DFT results

| crystal | space group | method | result | measured |
|---|---|---|---|---|
| C₁₀H₁₀O₄ | P1̄ | r2SCAN+rVV10 | formation energy relative to the convex hull 276 meV per atom; cohesive energy per atom 4.95 eV atom⁻¹; density 1.58 g/cm³ | - |
| PuLiKBr₅ | C2/c | r2SCAN+U | formation energy relative to the convex hull 32 meV per atom; density 4.02 g/cm³ | - |
| La3MnFeS7 | P63 | r²SCAN | formation energy relative to the convex hull 0.0 meV per atom; cohesive energy per atom 5.25 eV atom⁻¹; density 4.55 g/cm³ | - |
| C₈H₈N₆O₃ | P1̄ | r2SCAN+rVV10 | formation energy relative to the convex hull 353 meV per atom; cohesive energy per atom 4.82 eV atom⁻¹; density 1.71 g/cm³ | - |
| C₁₅H₁₄F₂N₂Si | P1̄ | r2SCAN+rVV10 | formation energy relative to the convex hull 262 meV per atom; cohesive energy per atom 5.05 eV atom⁻¹; density 1.49 g/cm³ | - |
| PuBrCl₂ | Cc | r2SCAN+rVV10 | formation energy relative to the convex hull 87 meV per atom; cohesive energy per atom 4.19 eV atom⁻¹; density 5.05 g/cm³; formation energy with SOC -2.203 eV atom⁻¹ | - |
| tin(II) carbonate (SnCO₃) | Pnma | r²SCAN | formation energy relative to the convex hull 194 meV per atom; cohesive energy per atom 5.22 eV atom⁻¹; density 4.20 g/cm³; formation energy with SOC -1.330 eV atom⁻¹ | - |
| MnCuTlCl₆ | C2 | r2SCAN+U+rVV10 | formation energy relative to the convex hull 81 meV per atom; density 3.77 g/cm³; formation energy with SOC -1.024 eV atom⁻¹ | - |
| RhKF₄ | P2₁/c | r²SCAN | formation energy relative to the convex hull 6 meV per atom; cohesive energy per atom 3.90 eV atom⁻¹; density 4.26 g/cm³ | - |
| SnHgLi₂F₈ | Cmmm | r²SCAN | formation energy relative to the convex hull 55 meV per atom; cohesive energy per atom 3.75 eV atom⁻¹; density 5.26 g/cm³; formation energy with SOC -2.585 eV atom⁻¹ | - |
| MgAgNaBr₄ | Imma | r2SCAN+rVV10 | formation energy relative to the convex hull 43 meV per atom; cohesive energy per atom 3.05 eV atom⁻¹; density 4.11 g/cm³ | - |
| Be₂MgBaCl₈ | R3̄ | r²SCAN | formation energy relative to the convex hull 27 meV per atom; cohesive energy per atom 3.89 eV atom⁻¹; density 2.90 g/cm³ | - |
| Zn₂HgSrF₈ | I4̄ | r²SCAN | formation energy relative to the convex hull 27 meV per atom; cohesive energy per atom 3.75 eV atom⁻¹; density 5.77 g/cm³; formation energy with SOC -2.725 eV atom⁻¹ | - |
| MnYRbSe₃ | Cmcm | r2SCAN+rVV10 | formation energy relative to the convex hull 0.0 meV per atom; cohesive energy per atom 4.46 eV atom⁻¹; density 4.52 g/cm³ | - |
| rhombohedral germanium monotelluride | - | r2SCAN+rVV10 | formation energy relative to the convex hull 24 meV per atom; cohesive energy per atom 3.33 eV atom⁻¹; density 6.12 g/cm³; formation energy with SOC -0.038 eV atom⁻¹ | cohesive energy 589 kJ/mol, or 3.05 eV per atom (heats of formation), density 6.2 g/cm³, formation enthalpy -32.64 kJ/mol (298 K) |
| RhY₇Br₁₂ | R3̄ | r2SCAN+rVV10 | formation energy relative to the convex hull 7 meV per atom; cohesive energy per atom 4.54 eV atom⁻¹; density 4.55 g/cm³ | - |
| Ba₂BN₂Br | R3̄m | r2SCAN+rVV10 | formation energy relative to the convex hull 0.0 meV per atom; cohesive energy per atom 5.25 eV atom⁻¹; density 4.34 g/cm³ | - |
| C₁₈H₁₂Cl₂N₂O₄ | P1̄ | r2SCAN+rVV10 | formation energy relative to the convex hull 308 meV per atom; cohesive energy per atom 5.20 eV atom⁻¹; density 1.75 g/cm³ | - |
| Ce₂LaLiN₄ | Cmcm | r²SCAN | formation energy relative to the convex hull 0.0 meV per atom; cohesive energy per atom 5.54 eV atom⁻¹; density 6.72 g/cm³ | - |
| MgAs₄ | P2₁/c | r²SCAN | formation energy relative to the convex hull 0.0 meV per atom; cohesive energy per atom 2.94 eV atom⁻¹; density 4.59 g/cm³ | MgAs4 (P41212): density 4.62 g/cm³ |
| Cu₂Y₂O₂TeS | P4mm | r²SCAN | formation energy relative to the convex hull 98 meV per atom; cohesive energy per atom 5.49 eV atom⁻¹; density 6.11 g/cm³; formation energy with SOC -2.124 eV atom⁻¹ | - |
| MgInMoO4 | Imma | r2SCAN+U | formation energy relative to the convex hull 28 meV per atom; density 5.69 g/cm³ | - |
| Na2HgGeS4 | I-4 | r2SCAN+rVV10 | formation energy relative to the convex hull 31 meV per atom; cohesive energy per atom 3.20 eV atom⁻¹; density 3.80 g/cm³; formation energy with SOC -0.782 eV atom⁻¹ | - |
| UFrI₆ | C2 | r2SCAN+U | formation energy relative to the convex hull 53 meV per atom; density 4.59 g/cm³ | - |